Calculated properties

We ran r2SCAN on PrAu2Si2 in No. 139 and found that its lightness in the CIE L*a*b* color space is 76, its CIELAB a* (+ red, − green) is 1, its b* coordinate in CIELAB colour space is -1 and its C* (CIELAB color) is 2.
We ran r2SCAN on Sc3ZnGa2 in No. 164 and found that its N(E_F) is 0.52 per eV per atom.
We ran r2SCAN on Ca5Ag4 in No. 12 and found that its d_NN(Ag–Ag) is 2.82 Å and its d_NN(Ca–Ag) is 3.05 Å.
When Cu2PoO4 in No. 88 is calculated with r2SCAN+U, the total magnetic moment per atom is 0.00 μ_B/atom.
We ran r2SCAN+rVV10 on a neutral H-site vacancy in CuZrF6·4H2O in No. 14 (4e site (0.24, 0.71, 0.48), under H-rich conditions) and found that its unrelaxed defect formation energy is 3.19 eV and its net magnetic moment change Δμ is 1 Bohr magnetons.
We ran r2SCAN+rVV10 on MoB2 (10−14) covered by CuZn (110) and found that its reversible work per unit area to separate the interface into two free surfaces is 2.84 J/m², its work of adhesion (limited to the metal's work of cohesion) is 2.84 J/m², its contact angle θ is 41 ° and its interface distance d_int is 1.77 Å.
When MnCoIrSn in No. 216 is calculated with r2SCAN, the interband part of Im ε(ω) at a photon energy of 0.5 eV is 23, the interband part of Im ε(ω) at a photon energy of 0.75 eV is 10, the interband part of Im ε(ω) at a photon energy of 1 eV is 5.5, the interband part of Im ε(ω) at a photon energy of 1.25 eV is 8.2, the interband part of Im ε(ω) at a photon energy of 1.5 eV is 9.4 and the interband part of Im ε(ω) at a photon energy of 2 eV is 12.
We ran r2SCAN on CaSbO2At in No. 63 and found that its At 6p orbital occupancy per atom is 5.6 and its astatine 6p band centre (filled states only, valence band top at zero) is -1.75 eV.
We ran r2SCAN on LiPr2RuO6 in No. 14 and found that its enthalpy of formation is -2.64 eV/atom.
We ran r2SCAN on CaAgAsO4 in No. 63 and found that its lowest zone-centre optic mode frequency (negative when imaginary) is 36.80 cm⁻¹.
We ran r2SCAN on RbCsTe in No. 129 and found that its hole effective mass m_h* harmonically averaged over directions is 1.655 m₀.
We ran HSE06 with spin-orbit coupling where it matters, averaged at 300 K, over all directions on BiV2SbO8 in No. 5 (carriers: holes) and found that its average hole effective mass (HSE06) is 1.53 m₀.
When Ni on the Pb site in B1 PbS (1 in every 16 substituted) is calculated with PBEsol, the substitution energy is 1.92 eV.
When In2NpBr6 in No. 14 is calculated with r2SCAN+U, the V_zz(In) is 0.91 ×10²¹ V/m², the EFG asymmetry parameter η at the In site is 0.80, the magnitude of C_Q(In) is 17.1 MHz and the position of the highest-frequency peak in the indium NQR spectrum is 2.69 MHz.
We ran r2SCAN+rVV10 on Sr2CaAgN in P4/mmm and found that its λ_dip (reflectance) is 700 nm and its dip reflectance is 16 %.
When dehydroxylated pyrophyllite (Al2Si4O11) in P-1 is calculated with HSE06+D3(BJ), the lowest zone-centre optic mode frequency (negative when imaginary) is 79.59 cm⁻¹.
We ran r2SCAN on normal spinel Mg2SnO4 and found that its B_0 is 158 GPa.
We ran r2SCAN on Ca4Cd2SbAsBi2 in No. 8 (in the Ca4Zn2SbAsBi2 lattice) and found that its lowest zone-centre optic mode frequency (negative when imaginary) is 44.42 cm⁻¹.
We ran r2SCAN with HSE06 band edges on K on the Ba site in BaHI3O9 in No. 14 and found that its (0/-) charge transition level above the VBM is 1.13 eV and its (0/-) charge transition level below the CBM is 3.60 eV.
When PrYbSe3 in No. 63 (calculated at 600 K) is calculated with r2SCAN+rVV10, the median mean free path Λ of thermal energy carriers is 6.1 nm, the thermal-conductivity-weighted median phonon group velocity is 1.7 km/s and the median relaxation time τ of the heat carriers is 3.7 ps.
We ran r2SCAN on Ba2EuZn2 in Cmcm and found that its enthalpy of formation is -0.16 eV/atom.
We ran r2SCAN on the (100) surface of Y2PdSi3 in Fmmm (ending in 1.5 Y (out of 2 Y) over PdSi3 and, on the other side, ending in 0.5 Y (out of 2 Y) over PdSi3) and found that its mean E_surf is 1.76 J/m² and its tensile surface stress averaged over both faces and all in-plane directions is 0.0 N/m.
We ran rVV10 on HfZrTi2S8 in No. 156 and found that its calculated energy gap is 0.23 eV.
We ran r2SCAN on ScPt5Al2 in I4/mmm and found that its elastic modulus c11 is 304 GPa, its elastic modulus c12 is 166 GPa, its elastic modulus c13 is 167 GPa, its elastic modulus c33 is 284 GPa, its elastic modulus c44 is 107 GPa and its elastic modulus c66 is 116 GPa.
When Sc13Mg2 in P-1 is calculated with r2SCAN, the Sc 3d orbital occupancy per atom is 1.9 and the barycentre of the filled part of the Sc 3d band referenced to the Fermi energy is -0.84 eV.
When AgBiO2 in No. 12 is calculated with r2SCAN with spin–orbit coupling, the electronic band gap at the r2SCAN+SOC level is 1.64 eV.
When Nd2MgCu2 in No. 127 is calculated with r2SCAN, the Nd 5d PDOS at E_F (states/eV/Nd atom) is 1.51 and the Cu 3d PDOS at E_F (states/eV/Cu atom) is 0.081.
We ran r2SCAN on P on In's site next to P on In's site in zinc-blende InP in F-43m and found that its metastable (2+/+) charge transition level above the VBM is 0.89 eV, its metastable (+/0) charge transition level above the VBM is 0.84 eV and its metastable (-/2-) charge transition level above the VBM is 0.54 eV.
When Hf2GaP in No. 63 is calculated with PET-OMat-S (machine-learned potential), the lowest zone-centre optic mode frequency (negative when imaginary) is 58.74 cm⁻¹.
We ran r2SCAN+rVV10 on Sr3Pd2Sb4 in No. 12 and found that its Re(ε) at 633 nm is 6.7 and its imaginary dielectric function ε_2(633 nm) is 18.
When SrSbF5 in No. 57 is calculated with r2SCAN+rVV10, the enthalpy of formation is -3.31 eV/atom.
When a dilute Y solute in A15 Mo3Ge in Pm-3n is calculated with r2SCAN (remark: it replaces Mo; with a chemical potential of -0.16 eV for the replaced atom), the enthalpy of solution from the pure element is 1.07 eV.